Within r2SCAN+rVV10 with HSE06 band edges, interstitial Ni in zinc-blende GaSb (F-43m) (in the growth that favours it most) (remark: further charges may be stable) is found to have a defect formation energy at mid-gap of 1.88 eV.

The point defect N_O in K6O7Si2 (P2_1/c) (site at 0 0 0, multiplicity 2, Wyckoff letter a) was studied in DFT-HSE06, where its (+/0) donor level above the valence band equals 0.74 eV, its (+/0) donor level below the conduction band equals 4.51 eV, its (0/-) acceptor level above the valence band equals 2.43 eV and its (0/-) acceptor level below the conduction band equals 2.82 eV.

Within DFT-HSE06, the O 1s core level of GaAl7O12 (R-3) is found to have an electron binding energy with the valence band edge E_v taken as zero of 527.11 eV.

Within DFT-r2SCAN, F2In (C2/m) is found to have a maximum phonon frequency of 491 cm^-1, an ω_LO,max at Γ of 490 cm^-1, an average phonon frequency ⟨ω⟩ of 226 cm^-1, a Debye temperature from the mean phonon frequency of 433 K, a largest phonon band gap of 0 cm^-1 and a vibrational energy at 0 K of 42.0 meV/atom.

Within DFT-r2SCAN, Y12Co5Al (Immm) is found to have a net spin moment of 0.00 μB/atom.

CdIn2O6Sn (R3) (uniaxial strain ε = -1.5% along [1-100]) was studied in DFT-PBEsol (remark: doubtful), where its average high-frequency dielectric constant equals 5.103 and its directionally averaged long-wavelength refractive index equals 2.259.

Within DFT-r2SCAN, Au2Cd2Cu2Pd (Pmm2) (periodic 1/1 multilayer) is found to have a V/N of 17.5 Å3/atom.

Within DFT-r2SCAN, AsBa2Pt6Sn (C2/m) is found to have an average Bader charge of Ba of 1.39 e, an average Bader charge of Pt of -0.61 e, an average Bader charge of Sn of 0.72 e and an average Bader charge of As of 0.13 e.

K2O6TeTh (Fm-3m) was studied in r2SCAN + spin-orbit coupling, where its VB split-off energy equals 0.018 eV, its valence-band spin splitting equals 0.00 meV, its valence-band spin-splitting constant equals 0.00 eV Å, its conduction-band spin splitting equals 0.00 meV and its CB spin-splitting coefficient α equals 0.00 eV Å.

Within GAM, AgAuPd2Sn4 (11-20) (P-3m1) (10.4 Å slab) (remark: doubtful: it includes the strain energy of another functional's geometry) is found to have a surface energy γ of 0.42 J m-2.

a-Ge0.09As0.39Se0.52 was studied in r2SCAN+rVV10 (remark: a learned potential made the glass; this method failed its lab check; its conductivities tend to be low), where its AF thermal conductivity at 300 K equals 0.148 W/(m K) and its coefficient of thermal diffusivity at 300 K equals 0.109 mm²/s.

Within HSE06 + spin-orbit coupling, hole carriers in BiCa3Sb (Pmmn) is found to have a S at carrier concentration 1e+18 cm⁻³ and T = 300 K of 368 μV K⁻¹, a S at carrier concentration 1e+19 cm⁻³ and T = 300 K of 184 μV K⁻¹, a S at carrier concentration 1e+20 cm⁻³ and T = 300 K of 66 μV K⁻¹ and a S at carrier concentration 1e+21 cm⁻³ and T = 300 K of 11 μV K⁻¹.

Within DFT-r2SCAN, L12 Al3Ti (110) (Pm-3m) (terminated by a half layer of Al over TiAl) is found to have a surface energy γ of 1.54 J m-2.

Within DFT-HSE06, Cu2PtZn3 (P4/mmm) is found to have a lowest zone-center optical phonon frequency (negative if imaginary) of 80.47 cm^-1.

B7NAs6 (R3) was studied in AK13, where its calculated E_g (direct) equals 3.230 eV.

Within r2SCAN+rVV10, Cu5Se3 (P21212) is found to have a formation energy of -0.14 eV/atom.

Within DFT-PBEsol, Ti3VAl2N2 (P3m1) is found to have a formation energy of -1.18 eV/atom.

Ni4UZn (F-43m) was studied in r2SCAN-L, where its V/N equals 13.3 Å3/atom.

ZrSn2O6 (P42/mnm) was studied in DFT-r2SCAN, where its r2SCAN phonon thermal conductivity in the a direction at 300 K from Boltzmann transport theory equals 22.71 W/(m K), its lattice thermal conductivity along the b axis at 300 K (BTE, r2SCAN) equals 22.71 W/(m K), its c-axis κ_lat at 300 K from first-principles Boltzmann transport (r²SCAN) equals 29.79 W/(m K), its Λ_50 at 300 K (phonon BTE, r2SCAN) equals 78.2 nm, its mean κ_lat at 300 K with no phonon–isotope scattering (r2SCAN phonon BTE) equals 25.97 W/(m K) and its Γ_4ph/Γ_total of heat-carrying phonons at 300 K (r2SCAN, BTE) equals 3.9 %.

Within DFT-r2SCAN, C2LiN4Sc (Pbcn) is found to have an average Bader charge of Li of 0.91 e, an average Bader charge of Sc of 2.08 e, an average Bader charge of C of 1.80 e and an average Bader charge of N of -1.65 e.

Within r2SCAN+rVV10, (C8H14N2)Cl2 (P-1) is found to have a stiffness coefficient c45 of -2.0 GPa, a stiffness coefficient c46 of -2.1 GPa and a stiffness coefficient c56 of -1.4 GPa.

GeSSe (Pmm2) was studied in HSE06+D3, where its V/N equals 25.6 Å3/atom.

Within DFT-r2SCAN, IrNi4Rh3 (C2/m) is found to have a N(E_F) of 1.13 per eV per atom.

Ir3Sn7 (211) (Im-3m) (terminated by a half layer of Sn over 2 Sn) was studied in DFT-r2SCAN, where its workfunction equals 4.29 eV.

Within r2SCAN+rVV10, amorphous N50Si50 at 2.854 g/cm³ (remark: a learned potential made the glass) is found to have a specific heat capacity in the harmonic approximation at 100 K of 0.173 J g⁻¹ K⁻¹, a specific heat capacity in the harmonic approximation at 150 K of 0.332 J g⁻¹ K⁻¹, a specific heat capacity in the harmonic approximation at 200 K of 0.478 J g⁻¹ K⁻¹, a specific heat capacity in the harmonic approximation at 250 K of 0.603 J g⁻¹ K⁻¹, a specific heat capacity in the harmonic approximation at 300 K of 0.706 J g⁻¹ K⁻¹ and a specific heat capacity in the harmonic approximation at 400 K of 0.854 J g⁻¹ K⁻¹.

Within r2SCAN+rVV10 with HSE06 band edges, the point defect As_S in CsCuS4 (P2_12_12_1) (Wyckoff site 4a, (x, y, z) = (0.15, 0.36, 0.85), atomic chemical potentials minimizing the defect formation energy) is found to have a formation energy (charge +1, Fermi level at VBM) of 0.43 eV, a formation energy (charge 0, Fermi level at VBM) of 1.13 eV and a formation energy (charge -1, Fermi level at VBM) of 2.61 eV.

Within DFT-HSE06, Heusler Co2FeIn (Fm-3m) is found to have a formation energy of -0.11 eV/atom.

Within DFT-r2SCAN, Ca3In4Mg4 (Immm) is found to have a ρλ along the worst axis of 27.2 ×10⁻¹⁶ Ω m².

Within r2SCAN with HSE06 band edges, the point defect v_Zn in Cd2S3Zn (Imm2) (defect formation energy minimized over growth conditions) (remark: further charges may be stable) is found to have a formation energy (charge +4, Fermi level at VBM) of 1.42 eV, a formation energy (charge +3, Fermi level at VBM) of 1.38 eV, a formation energy (charge +2, Fermi level at VBM) of 1.22 eV, a formation energy (charge +1, Fermi level at VBM) of 2.28 eV, a formation energy (charge 0, Fermi level at VBM) of 2.61 eV and a formation energy (charge -1, Fermi level at VBM) of 3.22 eV.

Within DFT-r2SCAN, Si2Te2Zr5 (Cmce) is found to have an average Bader charge of Zr of 1.25 e, an average Bader charge of Si of -1.75 e and an average Bader charge of Te of -1.37 e.

Within DFT-r2SCAN, FeGa2Nb6 (P-62m) is found to have a N_4d(E_F) of Nb in states/(eV·Nb atom) of 0.66, a N_3d(E_F) of Fe in states/(eV·Fe atom) of 0.69, a N_4s(E_F) of Ga in states/(eV·Ga atom) of 0.011 and a N_4p(E_F) of Ga in states/(eV·Ga atom) of 0.16.

Cd2PAt (I-42d) was studied in r2SCAN+rVV10, where its Cd-site V_zz equals -25.7 ×10²¹ V/m², its electric field gradient asymmetry η at the cadmium nucleus equals 0.33, its P-site V_zz equals 0.72 ×10²¹ V/m², its electric field gradient asymmetry η at the phosphorus nucleus equals 0.00, its At-site V_zz equals -15.9 ×10²¹ V/m² and its electric field gradient asymmetry η at the astatine nucleus equals 0.00.